DFT results

Crystal; Symmetry; System; Functional; Remark; Result; observed
TaPt; No. 51; -; r2SCAN meta-GGA; -; "shear modulus 113 GPa; elastic modulus 297 GPa"; -
Zr3Rh2IrIn3; No. 174; -; r²SCAN with the coupling to phonons; -; γ (r2SCAN) 25.07 mJ/(mol K²); -
rhombohedral YOF; -; Y vacancy; r²SCAN with HSE06 band edges; -; "transition level ε(2+/+) measured from the VBM 0.85 eV; transition level ε(2+/+) measured down from the CBM 5.79 eV; transition level ε(2-/3-) measured from the VBM 2.16 eV; transition level ε(2-/3-) measured down from the CBM 4.48 eV"; -
amorphous Si2N2O; -; Mo on Si's site, mean over sites, Fermi level at the valence band's top, against bcc Mo and Si; r2SCAN meta-GGA; "the same calculation in HSE06 failed its lab check in oxides; a learned potential made the glass"; "formation energy for q = +2 3.65 eV; formation energy for q = +1 3.43 eV; formation energy for q = 0 4.52 eV; formation energy for q = -1 7.17 eV"; -
MgRh3B2; P6/mmm; -; r2SCAN meta-GGA; -; ΔHf -0.5 eV per atom; -
(10-11) beta-Mg3As2 surface; -; -; r²SCAN+rVV10; -; surface energy γ 0.7 J/m²; -
ZrS2; P63mc; -; r²SCAN+rVV10; -; "E_exfol 16.8 meV/Å²; E_exfoliation 66 meV atom⁻¹; ionisation energy of the monolayer 6.79 eV; electron affinity EEA of the free-standing monolayer 5.27 eV"; -
BaMo3N6; No. 189; -; r2SCAN meta-GGA; -; theoretical band gap 0.0 eV; -
C5H8S2; No. 14; -; r²SCAN+rVV10 shifted to the HSE06 gap; -; "direct absorption onset at α = 1 μm⁻¹ 4.97 eV; theoretical E_onset − Eg 0.13 eV; direct absorption onset at α = 10 μm⁻¹ 5.27 eV; absorption coefficient at 589 nm from direct transitions 0.00 per μm; photovoltaic efficiency limit of a 0.5 μm film from direct optical transitions 0.0 %"; -
SrLaPt4; No. 216; -; r2SCAN meta-GGA; -; "average partial charge on strontium by Bader partitioning 1.35 e; average partial charge on lanthanum by Bader partitioning 1.58 e; average partial charge on platinum by Bader partitioning -0.73 e"; -
Pt4SeS3; P-4m2; at 300 K; r2SCAN meta-GGA; -; "phonon thermal conductivity 45 W/mK; lattice thermal conductivity κ_pure of isotopically pure material 46 W/mK; lattice contribution to the thermal conductivity with 100 nm grains 17 W/mK; phonon thermal diffusivity Dph 24 mm²/s; heat capacity at constant volume (Cv) 1.89 MJ/(m³ K); Cv-weighted anharmonic phonon linewidth as % of frequency 0.27"; -
TlLa2NiO6; No. 14; -; r²SCAN+U; -; "n-type DOS effective mass 3.0 m₀; conduction band effective density of states Nc at 300 K 1.3e+20 per cm³; energy separation to the next conduction band of the same spin 0.00 eV; ΔE from CBM to opposite-spin CBM 1.15 eV; effective mass of holes 1.2 m₀; hole DOS mass mdh 0.97 m₀"; -
ScPd5Cu2; No. 55; -; r2SCAN meta-GGA; -; ρλ product along the least favorable axis 27.9 ×10⁻¹⁶ Ω m²; -
MnPd3PtZn3; No. 47; -; r²SCAN+rVV10; -; magnetic moment per atom 0.6 μB per atom; -
MgZrCu; No. 189; -; r2SCAN meta-GGA; -; "R at λ = 450 nm 55 %; R at λ = 550 nm 55 %; R at λ = 633 nm 63 %; R at λ = 650 nm 64 %"; -
C6H14O5; No. 4; -; r²SCAN+rVV10; -; "nearest-neighbour H–O distance 0.98 Å; nearest-neighbour C–H distance 1.09 Å"; -
La2Rh4GaGe3; P-4m2; -; r2SCAN meta-GGA; -; "EFG tensor eigenvalue Vzz for La 3.50 ×10²¹ V/m²; η of the EFG at La 0.22; magnitude of the La quadrupole coupling constant 17.4 MHz; max. NQR freq. (La) 3.72 MHz; EFG tensor eigenvalue Vzz for Ga -2.70 ×10²¹ V/m²; η of the EFG at Ga 0.00"; -
Cs3Pr2PmS6; C2/m; S vacancy, site 4i at 0.23 0 0.69; r²SCAN+rVV10 with HSE06 band edges; "further charges may be stable; 4f levels left out"; "transition level ε(2+/+) measured from the VBM 1.97 eV; transition level ε(2+/+) measured down from the CBM 1.04 eV"; -
(10-11) LiNO3 surface; No. 167; a half layer of LiO2 termination above NO; r2SCAN meta-GGA; -; "energy of filled surface states above the top of the valence band 0.28 eV; isotropic surface stress f (tensile positive) 0.3 N/m"; -
Mg2HfZn9; No. 166; -; r2SCAN meta-GGA; -; "wavelength of the dip in R(λ) 620 nm; reflectivity at the dip wavelength 57 %"; -
CsAuH2; No. 166; -; PET-MAD-S 1.6 (machine-learned potential); doubtful: it relaxed to a cell whose proportions differ from the given one's by over 8%; lowest zone-center optical phonon frequency (negative if imaginary) 45.14 cm^-1; -
ThPu2C2; No. 166; -; r2SCAN meta-GGA; -; ρλ product along the least favorable axis 461 ×10⁻¹⁶ Ω m²; -
NaLaTi2O6; P4/mmm; -2% biaxial strain in the (100) plane; r²SCAN+rVV10; -; theoretical Eg^dir 2.647 eV; -
Ba4Cu3Ge20; Pm-3n; -; vdW-DF2; -; "longitudinal velocity of sound 3.54 km/s; transverse speed of sound 1.83 km/s; Debye temperature θD 205 K"; Debye temperature 258 K (clathrate, single crystal, single-crystal X-ray diffraction)
In2GeSe; No. 122; Ge on the Se site; r²SCAN+rVV10 with HSE06 band edges; -; no. of unpaired e⁻ (charge -1) 1; -
HgBeZnTe3; No. 156; -; DFT-LDA; -; hole conductivity effective mass (directional harmonic mean) 0.128 m₀; -
TiGeO4; No. 119; +2% (001) biaxial strain; PET-OMAD-S (machine-learned potential); -; atomic volume 11 Å³/atom; -
Bi2CrS4; C2/m; -; r2SCAN meta-GGA; -; density of states at the Fermi level 0.077 per eV per atom; -
Mg2ZnP2; No. 156; -; r²SCANh; without LO-TO splitting; highest phonon wavenumber at q = 0 (without LO–TO splitting) 364 cm^-1; -
FeCo3B4; No. 6; -; r2SCAN meta-GGA; -; "magnetization 0.20 T; P(EF) -52 %"; -
DyAgSe2; No. 19; -; r²SCAN shifted to the HSE06 gap; 4f levels left out; "theoretical E_onset − Eg 0.64 eV; direct absorption onset at α = 10 μm⁻¹ 2.98 eV; absorption coefficient at 589 nm from direct transitions 0.052 per μm; photovoltaic efficiency limit of a 0.5 μm film from direct optical transitions 9.8 %"; -
Ca3Ir7B2; No. 166; -; r2SCAN meta-GGA; -; "second-order elastic constant C11 319 GPa; second-order elastic constant C12 136 GPa; second-order elastic constant C13 134 GPa; second-order elastic constant C33 312 GPa; second-order elastic constant C44 44.4 GPa; second-order elastic constant C14 8.1 GPa"; -